First-principles data

According to self-consistent phonons (a learned potential corrected by r2SCAN+rVV10, on DFT's structure as the potential relaxed it when warm), BaSrPtZn (R3m, #160) (temperature: 300) has a lowest static phonon frequency in the supercell at room temperature (SCPH, r2SCAN-corrected potential) of 11 1/cm, a lowest cell-doubling ω_static (SCPH, 300 K, r2SCAN-corrected MLP) of 11 1/cm, a static SCPH frequency of the lowest zone-center optical mode at room temperature using an r2SCAN-corrected MLIP of 57 1/cm, a degree of anharmonicity at room temperature with zero-point vibrations included (SCPH, ML potential corrected to r2SCAN) of 0.26, a vibrational free energy at room temperature from SCPH with an r2SCAN-corrected potential of -66.3 meV per atom and a lattice vibrational entropy at room temperature (SCPH, ML force field corrected to r2SCAN) of 187.2 J/(mol K).

As measured, BaSeO4 (Pnma) has a standard entropy of 42 cal/(mol K) (298 K). According to self-consistent phonons (a learned potential corrected by r2SCAN, on DFT's structure as the potential relaxed it when warm), BaSeO4 (barium selenate) (Pnma, #62) (temperature: 300) has a lowest static phonon frequency in the supercell at room temperature (SCPH, r2SCAN-corrected potential) of 29 1/cm, a lowest cell-doubling ω_static (SCPH, 300 K, r2SCAN-corrected MLP) of 29 1/cm, a static SCPH frequency of the lowest zone-center optical mode at room temperature using an r2SCAN-corrected MLIP of 30 1/cm, a degree of anharmonicity at room temperature with zero-point vibrations included (SCPH, ML potential corrected to r2SCAN) of 0.25, a vibrational free energy at room temperature from SCPH with an r2SCAN-corrected potential of 25.1 meV per atom and a lattice vibrational entropy at room temperature (SCPH, ML force field corrected to r2SCAN) of 150.6 J/(mol K).